crystal & space group & case & functional & result \\
\hline
Y0.125Gd0.875TiO3 & #62 & random alloy & r2SCAN+U & mean Y–O NN distance 2.44 angstrom; mean Gd–O NN distance 2.47 angstrom \\
AlSb0.745As0.255 & #216 & random alloy & r2SCAN+rVV10 & mean Al–Sb NN distance 2.65 angstrom; mean Al–As NN distance 2.50 angstrom \\
CdGe0.25Si0.75As2 & #122 & random alloy & r2SCAN+rVV10 & mean Ge–As NN distance 2.43 angstrom; mean Si–As NN distance 2.36 angstrom \\
Ba5Nb3.5Ta0.5O15 & P-3m1 & random alloy & r2SCAN & mean Nb–O NN distance 1.96 angstrom; mean Ta–O NN distance 1.96 angstrom \\